compound	space group	functional	result
Zr4Ta4AgAu3	No. 107	HSE06	unit cell volume (Z = 2) 460.5 Å³
Cd2SeS	No. 26	HSE06	cell volume V 218.0 Å³; number of atoms in the cell 8; volume per atom 27.25 Å³
Be2SSe	P-4m2	r2SCAN	unit cell volume 63.08 Å³; number of formula units Z 1; volume per atom 15.77 Å³
YWN2	No. 62	MACE-MPA-0 (machine-learned potential)	unit cell volume 194.8 Å³; number of formula units Z 4
MgZn3O4	No. 6	rigid-ion Morse (force field)	cell volume 93.90 Å³; number of formula units Z 1
C14 PuOs2	-	PET-OMat-S (machine-learned potential)	volume of the unit cell (Z = 4) 215.9 Å³
RuNi	C2/m	LDA	unit cell volume 93.45 Å³; number of formula units Z 4
MoWO5	No. 107	PBE	unit cell volume 249.4 Å³; number of atoms in the cell 14
La5YC3Se3	No. 8	HSE06	unit cell volume 573.7 Å³; number of atoms in the cell 24; volume per atom 23.90 Å³
SrIrCoO6	No. 149	SG4	volume of the unit cell (Z = 1) 116.6 Å³
wurtzite CdTe	No. 186	r2SCAN	volume of the conventional unit cell (Z = 2) 141.1 Å³; volume per atom 35.28 Å³
Ta2V3Mo	R-3m	r2SCAN	volume of the unit cell (hexagonal axes, 18 atoms) 277.6 Å³; volume per atom 15.42 Å³
Hf3Bi2	No. 166	r2SCAN+rVV10	volume of the unit cell (hexagonal axes) 739.9 Å³; number of formula units Z 6
Al4SbAs3	No. 215	r2SCAN+rVV10	unit cell volume 194.1 Å³; number of atoms in the cell 8
AgAuScInO4	P21/m	HSE06	cell volume V 228.8 Å³; number of formula units Z 2
Ta2MoAu	Fm-3m	EAM (force field)	cell volume V (16 atoms) 287.5 Å³; volume per atom 17.97 Å³
C2H6Hg	No. 14	r2SCAN+rVV10	unit cell volume 370.7 Å³; number of atoms in the cell 36; volume per atom 10.30 Å³
Ni7AsP2	No. 139	r2SCAN	conventional cell volume 229.4 Å³; number of formula units Z 2
CoPt5	No. 123	MACE-MPA-0 (machine-learned potential)	cell volume 90.12 Å³; number of formula units Z 1
MgHgIn	No. 99	r2SCAN	volume of the unit cell 136.3 Å³; number of formula units Z 2; volume per atom 22.72 Å³
Gadox (Gd2O2S)	-	PBEsol	cell volume (Z = 1) 83.25 Å³
In2SeS	No. 8	PBE+D3(BJ)	unit-cell volume 221.6 Å³; number of formula units Z 2
Mg2Cd2Se3Te	P3m1	SevenNet-0+D3(BJ) (machine-learned potential)	unit-cell volume 231.3 Å³; number of formula units Z 1
GaB2NAs2	No. 156	N12	unit cell volume (Z = 1) 77.18 Å³; volume per atom 12.86 Å³
Sc2Hf4Ta2C7	No. 12	r2SCAN	unit cell volume (90 atoms) 1174 Å³
Ni4AlB4	Immm	PBE	volume of the conventional unit cell (18 atoms) 158.6 Å³; volume per atom 8.810 Å³
Zr6MoRh	No. 139	r2SCAN	unit-cell volume (Z = 2) 328.3 Å³; volume per atom 20.52 Å³
K3Tl3OsO8	No. 12	r2SCAN	unit-cell volume 1014 Å³; number of atoms in the cell 60
Pb2SbNbO6	No. 38	PBEsol	unit cell volume 310.5 Å³; number of atoms in the cell 20
SrMgYTaO6	F-43m	SevenNet-l3i5 (machine-learned potential)	volume of the conventional unit cell 504.5 Å³; number of formula units Z 4; volume per atom 12.61 Å³
HfSiTe	No. 129	PET-OMAD-S (machine-learned potential)	unit cell volume (6 atoms) 127.7 Å³; volume per atom 21.28 Å³
HfPb2GeO8	No. 71	PET-MAD-S 1.6+D3(BJ) (machine-learned potential)	volume of the conventional unit cell (24 atoms) 297.3 Å³